Computed values

tetragonal BaCe2MnS5 (I4/mcm) by DFT-r2SCAN -> E above hull 0.0 meV/atom, cohesive energy (E_coh) 5.27 eV/atom, density ρ 4.85 g/cm³
amorphous Se86Te9As5 by r2SCAN+rVV10 (remark: a learned potential made the glass) -> harmonic specific heat at 500 K 0.295 J/(g K), harmonic specific heat at 600 K 0.297 J/(g K)
BaWO4 (P21/c), interstitial H by DFT-HSE06 -> (+1/0) level relative to the valence band maximum 3.93 eV, donor ionization energy (+1/0) 1.20 eV, acceptor ionization energy (0/-1) 4.52 eV, (0/-1) level's depth below the conduction band minimum 0.61 eV
monoclinic La18Ni12O41 (Cm) by r2SCAN+U -> electron effective mass m_n* (density of states) 3.1 m₀, 300 K effective density of conduction-band states N_C 1.3e+20 per cm³, ΔE to next CB (same spin) 0.00 eV, valence-band hole effective mass 3.0 m₀, hole DOS effective mass 5.5 m₀, effective density of states for holes at T = 300 K 3.2e+20 per cm³